{"formula": "InSb", "case": "interstitial antimony, optimal growth conditions for forming the defect", "xc": "r²SCAN+rVV10 with HSE06 band edges", "charge-state +1 formation energy (EF at the VB maximum) [eV]": 2.47, "charge-state 0 formation energy (EF at the VB maximum) [eV]": 2.65, "charge-state -1 formation energy (EF at the VB maximum) [eV]": 3.39}
{"formula": "P₂Te₂O₉", "sg": "Cc", "case": "carbon-on-oxygen substitution, 4a site (0.07, 0.09, 0.17), most favorable growth conditions for the defect", "xc": "r²SCAN with HSE06 band edges", "remark": "further charges may be stable", "charge-state +1 formation energy (EF at the VB maximum) [eV]": 3.73, "charge-state 0 formation energy (EF at the VB maximum) [eV]": 5.76, "charge-state -1 formation energy (EF at the VB maximum) [eV]": 8.29, "charge-state -2 formation energy (EF at the VB maximum) [eV]": 11.00}
{"formula": "AgGa₂AsSe₂", "sg": "I4̄m2", "case": "missing silver atom, optimal growth conditions for forming the defect", "xc": "r²SCAN+rVV10 with HSE06 band edges", "remark": "further charges may be stable", "charge-state -1 formation energy (EF at the VB maximum) [eV]": 0.69}
{"formula": "MgSnN₂", "sg": "I4̄2d", "case": "carbon-on-nitrogen substitution, reservoirs: phases into which the host would decompose", "xc": "r²SCAN with HSE06 band edges", "charge-state +1 formation energy (EF at the VB maximum) [eV]": 3.73, "charge-state 0 formation energy (EF at the VB maximum) [eV]": 4.33, "charge-state -1 formation energy (EF at the VB maximum) [eV]": 6.11}
{"formula": "La₃CuSiSe₇", "sg": "P6₃", "case": "fluorine-on-selenium substitution, 6c position, (x, y, z) = (0.11, 0.58, 0.73), growth chemical potentials minimizing the defect's E_form", "xc": "r²SCAN+rVV10 with HSE06 band edges", "charge-state +1 formation energy (EF at the VB maximum) [eV]": 0.11, "charge-state -1 formation energy (EF at the VB maximum) [eV]": 3.58}
{"formula": "Cu3GaAl2Se6", "sg": "C2", "case": "Al on Ga's site, in the growth that favours it most", "xc": "r²SCAN with HSE06 band edges", "charge-state 0 formation energy (EF at the VB maximum) [eV]": -0.02}
{"formula": "BeCdSi2P4", "sg": "I-4", "case": "Be on Si's site, site 2b at 0 0 0.5, in the growth that favours it most", "xc": "r²SCAN with HSE06 band edges", "remark": "further charges may be stable", "charge-state 0 formation energy (EF at the VB maximum) [eV]": 2.31, "charge-state -1 formation energy (EF at the VB maximum) [eV]": 2.56, "charge-state -2 formation energy (EF at the VB maximum) [eV]": 3.15}
{"formula": "CaInF₅", "sg": "C2/c", "case": "lanthanum-on-calcium substitution, optimal growth conditions for forming the defect", "xc": "r²SCAN with HSE06 band edges", "charge-state +1 formation energy (EF at the VB maximum) [eV]": -4.87, "charge-state 0 formation energy (EF at the VB maximum) [eV]": 0.78, "charge-state -1 formation energy (EF at the VB maximum) [eV]": 7.39}